formula & symmetry & functional & E$_f$ [eV atom⁻¹] \\
\hline
GaGeSb & R-3m & DFT-LDA & 0.0 \\